First-principles data

Q: What does r2SCAN meta-GGA give for La3Zn3Si2 (Cmcm)?
A: The energy above hull is 41 meV/atom, the cohesive energy is 3.79 eV/atom, the states at Fermi level is 0.52 per eV per atom, the unenhanced Sommerfeld coefficient is 9.92 mJ/(mol K²) and the density is 5.78 g/cm³.

Task: estimate the r2SCAN meta-GGA result for Y₂Pd₃CuGe₄ (P4̄m2, no. 115).
Answer: energy above hull 42 meV/atom, cohesive energy 4.72 eV/atom, states at Fermi level 0.39 per eV per atom, unenhanced Sommerfeld coefficient 9.2 mJ/(mol K²) and density 7.85 g/cm³

Task: estimate the r2SCAN+rVV10 result for ordered TiSe₁.₅S₀.₅ (P3̄m1, no. 164).
Answer: energy above hull 4 meV/atom, cohesive energy 4.86 eV/atom, states at Fermi level 0.14 per eV per atom, unenhanced Sommerfeld coefficient 0.99 mJ/(mol K²) and density 4.72 g/cm³

Task: estimate the PBEsol+DMFT result for WMoIrAg (Pmma, no. 51).
Answer: electronic heat capacity coefficient γ 6.448 mJ/(mol K²)

Q: What does r2SCAN+rVV10 give for Ba2CaAl2As4 (C2/m)?
A: The isochoric heat capacity (50 K) is 76.5 J/(mol K), the isochoric heat capacity (100 K) is 146.7 J/(mol K), the isochoric heat capacity (200 K) is 196.2 J/(mol K), the isochoric heat capacity (298 K) is 210.6 J/(mol K), the isochoric heat capacity (600 K) is 220.5 J/(mol K) and the isochoric heat capacity (1000 K) is 223.2 J/(mol K).

Task: estimate the r2SCAN meta-GGA result for Na₄Ga₃Ge₃O₁₂I sodalite.
Answer: isochoric heat capacity (50 K) 99 J/(mol K), isochoric heat capacity (100 K) 221 J/(mol K), isochoric heat capacity (200 K) 363 J/(mol K), isochoric heat capacity (298 K) 439 J/(mol K), isochoric heat capacity (600 K) 527 J/(mol K) and isochoric heat capacity (1000 K) 557 J/(mol K)

Task: estimate the r2SCAN meta-GGA result for NiSi₃P₄ (I4̄2m, no. 121).
Answer: vibrational entropy (50 K) 6.4 J/(mol K), vibrational entropy (100 K) 32.8 J/(mol K), vibrational entropy (200 K) 99.2 J/(mol K), vibrational entropy (298 K) 156.8 J/(mol K), vibrational entropy (600 K) 280.8 J/(mol K) and vibrational entropy (1000 K) 379.2 J/(mol K)

Q: What does r2SCAN+rVV10 give for K₄MnSc₃Te₈ (R3̄m, no. 166)?
A: The energy above hull is 33 meV/atom, the cohesive energy is 3.78 eV/atom, the states at Fermi level is 0.20 per eV per atom, the unenhanced Sommerfeld coefficient is 7.4 mJ/(mol K²), the density is 4.49 g/cm³ and the formation energy with spin-orbit coupling is -1.286 eV/atom.

Q: What does r2SCAN meta-GGA give for Sc₄PdCu₂In (R3̄m, no. 166)?
A: The energy above hull is 34 meV/atom, the cohesive energy is 4.28 eV/atom, the states at Fermi level is 0.74 per eV per atom, the unenhanced Sommerfeld coefficient is 13.84 mJ/(mol K²) and the density is 5.89 g/cm³.

Task: estimate the r2SCAN+rVV10 result for Sc5SbTe5 (C2/m).
Answer: energy above hull 25 meV/atom, cohesive energy 4.68 eV/atom, states at Fermi level 0.41 per eV per atom, unenhanced Sommerfeld coefficient 10.6 mJ/(mol K²), density 5.50 g/cm³ and formation energy with spin-orbit coupling -1.361 eV/atom

Task: estimate the r2SCAN meta-GGA result for GdCoAl₅ (P4/mmm, no. 123).
Answer: energy above hull 21 meV/atom, cohesive energy 4.25 eV/atom, states at Fermi level 0.24 per eV per atom, unenhanced Sommerfeld coefficient 4.06 mJ/(mol K²) and density 4.85 g/cm³

Q: What does r2SCAN+U give for Ca3Ge3Mo2O12 (Ia-3d)?
A: The isochoric heat capacity (50 K) is 40 J/(mol K), the isochoric heat capacity (100 K) is 144 J/(mol K), the isochoric heat capacity (200 K) is 294 J/(mol K), the isochoric heat capacity (298 K) is 374 J/(mol K), the isochoric heat capacity (600 K) is 458 J/(mol K) and the isochoric heat capacity (1000 K) is 484 J/(mol K).